Simulation summary

r2SCAN meta-GGA run on Tb3Pt2In3 (P-62m) finished: enthalpy of formation = -1.02 eV/atom
r2SCAN+rVV10 run on Cu3AgPO2 (Amm2) finished: enthalpy of formation = -0.57 eV/atom
r2SCAN meta-GGA run on Fe3GaN (R-3m) finished: enthalpy of formation = -0.09 eV/atom
HSE06 hybrid DFT run on Rh2Cu3 (R-3m) finished: enthalpy of formation = 0.04 eV/atom
HSE06 hybrid DFT run on Pt2Pd2Ni2AlGa (Pmmm), 1/1 superlattice (remark: doubtful) finished: enthalpy of formation = -0.74 eV/atom
r2SCAN meta-GGA run on NaAu3ZrTe4 (Imm2) finished: enthalpy of formation = -0.50 eV/atom
r2SCAN meta-GGA run on In5GaAl2N4As4 (Pm) finished: enthalpy of formation = -0.26 eV/atom
r2SCAN+D4 run on β-gallium monosulfide (P63/mmc) finished: enthalpy of formation = -0.78 eV/atom; vs measured: formation enthalpy = -46.4 kcal/mol (298 K, combustion calorimetry)
DFT-LDA run on Zn4SiGeO8 (F-43m) (remark: doubtful: it includes the strain energy of another functional's geometry) finished: enthalpy of formation = -2.05 eV/atom
r2SCAN meta-GGA run on Ti12In3Sn (Pmmm) finished: enthalpy of formation = -0.22 eV/atom
DFT (PBEsol) run on LaAu4Ag (F-43m) finished: enthalpy of formation = -0.47 eV/atom
r2SCAN meta-GGA run on Cs5AgF6 (C2/m) finished: enthalpy of formation = -2.53 eV/atom
optB88-vdW run on Ca2Li8As3P (Pm) (remark: doubtful: it includes the strain energy of another functional's geometry) finished: enthalpy of formation = -0.94 eV/atom
r2SCAN meta-GGA run on Mg2PtSi2 (P4/mbm) finished: enthalpy of formation = -0.51 eV/atom
r2SCAN meta-GGA run on Be2GeSiP4 (I-4) finished: enthalpy of formation = -0.40 eV/atom
DFT (PBEsol) run on AlGaSSe2 (Imm2), 1/1 superlattice finished: enthalpy of formation = -0.71 eV/atom
r2SCAN+rVV10 run on FrLuMnSe3 (Cmcm) finished: enthalpy of formation = -1.63 eV/atom
r2SCAN meta-GGA run on Ni2Ta11Se8 (Pnnm) finished: enthalpy of formation = -0.64 eV/atom
HSE06 hybrid DFT run on CuTi4Al5 (P4/mmm) finished: enthalpy of formation = -0.42 eV/atom
r2SCAN meta-GGA run on Mg6Ga5Sn (Immm) finished: enthalpy of formation = -0.11 eV/atom
TPSS run on CrPd2Ni3P3 (Amm2) (remark: doubtful: it includes the strain energy of another functional's geometry) finished: enthalpy of formation = -0.49 eV/atom
r2SCAN meta-GGA run on Ba5In2Bi (I4/mcm) finished: enthalpy of formation = -0.69 eV/atom
r2SCAN meta-GGA run on Cs2Zn3AcF12 (R-3m) finished: enthalpy of formation = -2.99 eV/atom
r2SCAN meta-GGA run on Ca3Cu2Ga3 (Cmcm) finished: enthalpy of formation = -0.41 eV/atom